DFT results

We ran DFT-PBEsol on Pd3Zn2Al2 in R-3m and found that its conventional cell volume (hexagonal axes) is 314.9 Å³ and its number of atoms in the cell is 21.
When C2 Hf2 Mg1 Ta2 in #139 is calculated with DFT-r2SCAN, the unit cell volume is 2402 Å³ and the number of formula units Z is 22.